First-principles data

We ran MS0 on Pt2ZnGa2 in P-3m1 and found that its mean atomic volume is 16 Å3/atom.

We ran r2SCAN on Na2PbI4 in Cmmm (-2.4% isotropic strain within the (001) plane) and found that its frequency of the lowest Γ-point optical mode (negative values denote imaginary frequencies) is 33.15 cm⁻¹, its average high-frequency dielectric constant is 4.122 and its directionally averaged long-wavelength refractive index is 2.030.

When CaY2Te4 in P2/m is calculated with r2SCAN+rVV10, the formation energy is -1.7 eV/atom.

We ran r2SCAN on RbHgBiBr3Cl3 in P1 and found that its frequency of the lowest Γ-point optical mode (negative values denote imaginary frequencies) is 21.07 cm⁻¹, its average high-frequency dielectric constant is 3.232 and its directionally averaged long-wavelength refractive index is 1.798.

We ran r2SCAN + SOC on AgVF6 in R-3m and found that its bandgap (r2SCAN, SOC included) is 1.47 eV.

We ran r2SCAN+rVV10 with HSE06 band edges on Co on Pb's site in beta-PbO in Pbcm and found that its E(+2/+1) - E_VBM is 0.72 eV, its E_CBM - E(+2/+1) is 2.24 eV, its E(+1/0) - E_VBM is 1.62 eV, its donor ionization energy (+1/0) is 1.34 eV, its acceptor ionization energy (0/−1) is 2.87 eV and its E_CBM - E(0/−1) is 0.09 eV.

When MnP2S6 in C2 (at a temperature of 600 K) is calculated with r2SCAN+rVV10, the median velocity of phonons carrying heat along the best-conducting direction is 2.9 km s⁻¹ and the median phonon lifetime (heat-carrying modes, κ_max direction) is 8.9 ps.

We ran r2SCAN on Chevrel-phase BiMo6Se8 and found that its formation energy is -0.5 eV/atom.

When Sr2La2NaLiS2Se4 in Amm2 is calculated with r2SCAN, the electron effective mass m* is 0.58 m_e.

When ScHfFeCo in F-43m is calculated with r2SCAN, the Sc 3d electron count per atom (filled states) is 2.0, the centre of gravity of the occupied Sc 3d states with respect to the Fermi energy is -1.92 eV, the Hf 5d electron count per atom (filled states) is 3.2, the centre of gravity of the occupied Hf 5d states with respect to the Fermi energy is -2.10 eV, the Fe 3d electron count per atom (filled states) is 7.0 and the centre of gravity of the occupied Fe 3d states with respect to the Fermi energy is -1.33 eV.

We ran vdW-DF3-opt1 on InY2Ag in P4/mmm and found that its frequency of the lowest Γ-point optical mode (negative values denote imaginary frequencies) is 82.05 cm⁻¹.

We ran PBEsol on YGaAl3N5 in Imm2 and found that its frequency of the lowest Γ-point optical mode (negative values denote imaginary frequencies) is 87.42 cm⁻¹, its average high-frequency dielectric constant is 5.697 and its directionally averaged long-wavelength refractive index is 2.387.

We ran LDA on InSiO3 in P-31m and found that its average high-frequency dielectric constant is 3.796, its directionally averaged long-wavelength refractive index is 1.948 and its birefringence (n_e − n_o) is 0.054.

We ran r2SCAN on MgInGa6 in P4/mmm and found that its R at λ = 450 nm is 91 %, its R at λ = 550 nm is 91 %, its R at λ = 633 nm is 91 % and its R at λ = 650 nm is 91 %.

When Mg_{Cu}[0] in Mg3RhCu2 in P-3m1 (36-atom host supercell) is calculated with PBEsol, the average DOS within approximately ±0.4 eV of the Fermi level is 0.408 states/eV per atom.

We ran r2SCAN on Ca6Mg3Ag in P2_1/m and found that its D(E_F) is 0.88 per eV per atom.

When Hf4PSe5 in C2/m is calculated with r2SCAN, the D(E_F) is 0.28 per eV per atom.

When Ba2Au3InSn4 in P-4m2 is calculated with r2SCAN, the real part of the dielectric function at 633 nm is -0.36 and the imaginary permittivity ε″ at 633 nm is 20.

We ran r2SCAN+rVV10 with HSE06 band edges on P_{Zn} in Sr2ZnP2 in Cmc2_1 (optimal growth conditions for forming the defect) (remark: further charges may be stable) and found that its formation energy at the VBM for charge state +3 is 1.10 eV, its formation energy at the VBM for charge state +2 is 1.09 eV, its formation energy at the VBM for charge state +1 is 1.24 eV, its formation energy at the VBM for charge state 0 is 1.82 eV, its formation energy at the VBM for charge state -1 is 2.43 eV and its formation energy at the VBM for charge state -2 is 3.90 eV.

When Sc6RuZn5 in Cmmm is calculated with r2SCAN, the formation energy is -0.5 eV/atom.

We ran r2SCAN+rVV10 and r2SCAN on TlHgCl3 in Pnma and found that its electron–LO-phonon coupling constant α_e is 4.63, its binding energy of the electron polaron is 94 meV, its valence-band Fröhlich constant is 7.30 and its average energy of the polar longitudinal-optic modes is 19 meV.

We ran PBEsol on TaW5Mo4 in P4/mmm (+3% biaxial strain in the (001) plane) (remark: doubtful) and found that its average DOS within approximately ±0.2 eV of the Fermi level is 0.528 states/eV per atom.

When BaRhPdIn2 in P4/nmm is calculated with r2SCAN, the width of the energy range where the principal components of Re ε differ in sign is 0.00 eV and the average interband contribution to Im(ε) in the 800–2500 nm range is 33.

We ran r2SCAN+rVV10 on hexagonal Nb4AlC3(0001) on top of trigonal Si3N4(10-10) and found that its minimum atom–atom distance between film and substrate is 2.05 Å and its interface dipole barrier is -1.46 eV.